Calculated properties

When PtRuCuAl [P4$_2$/mmc, #131] is calculated with HISS (remark: doubtful), the volume of the unit cell (Z = 2) is 106.4 Å³.
When Al$_2$ScZn [F-43m, #216] is calculated with PBEsol, the unit cell volume (Z = 4) is 269.5 Å³ and the volume per atom is 16.84 Å³.
When Sb$_4$SSe$_2$Te$_3$ [Cm, #8] is calculated with PBE+D3, the unit cell volume (20 atoms) is 596.3 Å³ and the volume per atom is 29.81 Å³.
We ran r2SCAN on Sr2CmOsO6 [P21/c] and found that its unit cell volume is 285.4 Å³ and its number of atoms in the cell is 20.
We ran r2SCAN on Ca$_4$RhAu$_3$ [R-3m, #166] and found that its unit-cell volume (hexagonal axes) is 540.2 Å³ and its number of atoms in the cell is 24.
We ran PBEsol on Nb6Fe7 [R-3m] and found that its conventional cell volume (hexagonal axes) is 526.0 Å³ and its number of formula units Z is 3.
When YLuSc$_8$Ga$_2$N$_{12}$ [C2/m, #12] is calculated with PET-OMat-S (machine-learned potential), the cell volume V is 565.7 Å³, the number of atoms in the cell is 48 and the volume per atom is 11.79 Å³.
We ran N12 on Ti3VC2N2 [R-3m] and found that its volume of the unit cell (hexagonal axes) is 219.1 Å³ and its number of atoms in the cell is 24.
We ran r2SCAN on MnP2 [C2/m] and found that its unit-cell volume is 150.5 Å³, its number of formula units Z is 4 and its volume per atom is 12.54 Å³.
We ran revTPSS on antiperovskite Mn$_3$PtN [Pm-3m, #221] (remark: not the ground state) and found that its cell volume V (Z = 1) is 59.32 Å³.
When CH$_3$CeO$_7$S [P4$_3$, #78] is calculated with r2SCAN+U, the unit cell volume is 574.1 Å³ and the number of atoms in the cell is 52.
When La$_2$FeCoO$_6$ [C2/m, #12] is calculated with PET-OMat-S (machine-learned potential), the volume of the conventional unit cell is 477.6 Å³ and the number of atoms in the cell is 40.
We ran MACE-MPA-0 (machine-learned potential) on AlB$_2$P$_2$As [P3m1, #156] and found that its unit-cell volume is 90.29 Å³ and its number of atoms in the cell is 6.
We ran r2SCAN on MoNiP8 [P-31c] and found that its unit cell volume (20 atoms) is 295.0 Å³.
We ran r2SCAN+U on CoCrCl$_4$ [Fdd2, #43] and found that its unit cell volume (48 atoms) is 1042 Å³.
When KBiTi$_2$O$_6$ [I-42m, #121] is calculated with MACE-MPA-0 (machine-learned potential), the cell volume V (20 atoms) is 239.7 Å³.